[vdW-DF3-opt2] antimony telluride (R3̄m, no. 166): net magnetic moment = 0.00 μB per formula unit
[DFT-LDA] CoHg5O6 (P3m1) (remark: another spin order may be lower): total magnetic moment = 3.36 μB per formula unit
[DFT (PBE)] Ga₂Ni₂VTi (P6₃/mmc, no. 194): magnetic moment per formula unit = 0.00 μB
[r²SCAN+rVV10] (C₂H₆)(CH₄)(HCl)₂(PCl₂F) (P1, no. 1): magnetic moment = 0.00 μB per formula unit
[DFT (PBEsol)] CrTaO4 (Cmmm) (remark: other calculations of this phase find no net moment): magnetic moment = 3.0 μB/formula unit
[DFT (r2SCAN)] MnCo₂Si (Imm2, no. 44): net magnetic moment = 6.07 μB/formula unit
[r²SCAN+U] LaTiSbO6 (P6322): total magnetic moment = 0.00 μB per formula unit
[DFT (r2SCAN)] Pd₂EuSi₂ (I4/mmm, no. 139): total spin moment = 0.00 μB per formula unit
[DFT (r2SCAN)] L12 InZr₃: magnetic moment = 0.00 μB/formula unit
[r²SCAN+rVV10] Co₄FeVB₈ (C2/m, no. 12) (remark: another spin order may be lower): magnetic moment = 2.63 μB per formula unit
[HSE06+D3(BJ)] AmNTe (P4/nmm) (remark: another spin order may be lower): magnetic moment = 4.28 μB/formula unit
[DFT (r2SCAN)] Al₅Ag₃₈Ta₈Sc₂₉ (I4̄2m, no. 121) (remark: the magnetic order is undecided): net moment per formula unit = 0.44 μB
[DFT-LDA] C40 CrSi2 (P6222): net moment per formula unit = 0.00 μB
[r²SCAN+rVV10] AlGa₃Ba₁₂Te₂O₂₄ (Cmmm, no. 65): total spin moment per formula unit = 0.00 μB
[r²SCAN+rVV10] strontium fluoride (P6̄2m, no. 189): magnetic moment per formula unit = 0.00 μB
[r²SCAN+rVV10] CoNaS₂ (P3̄m1, no. 164): net magnetic moment = 0.00 μB/formula unit
[DFT (r2SCAN)] LuPrO₂I₂ (P4mm, no. 99) (remark: 4f moments left out): total spin moment = 0.00 μB per formula unit
[r²SCAN+rVV10] Pt₂PdS₆ (R3̄m, no. 166): net moment = 0.00 μB/formula unit
[LDA+U] Cu₄EuP₃ (P4/mmm, no. 123): total spin moment = 6.90 μB per formula unit
[DFT (PBEsol)] In₃CoLu₂ (P6₃/mmc, no. 194): total spin moment = 0.13 μB/formula unit
[hybrid DFT (HSE06)] Cu₃NiCo₂ (P3m1, no. 156) (remark: another spin order may be lower): net moment = 4.49 μB/formula unit
[DFT (r2SCAN)] AgAsSe (Pna21): total spin moment per formula unit = 0.00 μB
[DFT (r2SCAN)] beta-lead phosphate (R3̄m, no. 166): net magnetic moment = 0.00 μB per formula unit
[DFT (r2SCAN)] SnFe₃ (Pm3̄n, no. 223) (remark: another spin order may be lower): magnetic moment = 8.11 μB per formula unit
[r²SCAN+rVV10] Ag₂CsTe₂ (I4/mmm, no. 139): magnetic moment = 0.00 μB per formula unit
[DFT (r2SCAN)] barium tellurite (R3c, no. 161): magnetic moment = 0.00 μB/formula unit
[DFT (PBEsol)] Zn₃CuO₄ (Cm, no. 8) (remark: another spin order may be lower): total spin moment = 0.92 μB/formula unit
[r²SCAN+rVV10] PdNi₂S₄ (Imma, no. 74): magnetic moment = 0.09 μB per formula unit
[PBE+D3(BJ)] PtVHfSe₆ (P3m1, no. 156) (remark: another spin order may be lower): total spin moment per formula unit = 1.21 μB
[DFT (PBE)] Fe₃V₄Hf₃Si₆ (P6̄2m, no. 189) (remark: another spin order may be lower): total magnetic moment = 6.37 μB per formula unit
[DFT (r2SCAN)] Zn₂FeAs₂O₈ (P2₁/c, no. 14): total magnetic moment per formula unit = 0.00 μB
[DFT-LDA] TiNb₂HfO₈ (Cmm2, no. 35) (remark: another spin order may be lower): net magnetic moment = 1.07 μB per formula unit